DFT results

1. MgTlBi (F-43m): HSE06 unit-cell volume 361.5 Å³, number of atoms in the cell 12
2. N7 Sc4 Y3 (C2/m): r²SCAN+D3(BJ) unit-cell volume 355.1 Å³, number of atoms in the cell 28
3. Cu4 S1 Te5 Zr2 (Cm): HSE06 unit-cell volume 589.1 Å³, number of atoms in the cell 24, volume per atom 24.54 Å³
4. PdAs2 (C2/c): PBE unit-cell volume (Z = 4) 248.4 Å³
5. Nb1 Se6 Sn2 (C2/m): HSE06+D3(BJ) unit-cell volume 425.4 Å³, number of atoms in the cell 18
6. ordered Hf₀.₅Zr₀.₅O₂ (I4₁/a): r²SCAN unit-cell volume (24 atoms) 268.8 Å³
7. Ag2 Bi2 Pb1 Te2 (R3̄m): r²SCANh unit-cell volume (hexagonal axes, 21 atoms) 706.0 Å³
8. Ti5RhCo4 (P4/mmm): PBEsol unit-cell volume (10 atoms) 130.5 Å³, volume per atom 13.05 Å³
9. As2 Mg2 Sr1 (P3̄m1): PBE unit-cell volume (Z = 1) 127.4 Å³, volume per atom 25.47 Å³
10. Co3 Ge1 Sc1 U1 (P6₃mc): PBEsol unit-cell volume (Z = 2) 165.4 Å³
11. Br6 Na3 Sc1 (P3̄1c): r²SCAN+rVV10 unit-cell volume (20 atoms) 580.2 Å³, volume per atom 29.01 Å³
12. Ca2YbReO6 (P21/c): r²SCAN unit-cell volume (Z = 2) 253.6 Å³
13. Mg2 Pb2 S1 Se3 (P4mm): r²SCAN unit-cell volume 198.2 Å³, number of atoms in the cell 8
14. Mg6 O8 Si1 (Fm3̄m): PBEsol unit-cell volume (60 atoms) 577.8 Å³
15. ordered In₀.₇₅Al₀.₂₅Sb (Fmm2): PET-OMat-S (machine-learned potential) unit-cell volume (32 atoms) 1114 Å³
16. Ge1 Pb3 Sc2 (Pm): PBEsol (remark: doubtful: it relaxed to a cell whose proportions differ from the given one's by over 8%) unit-cell volume 140.1 Å³, number of formula units Z 1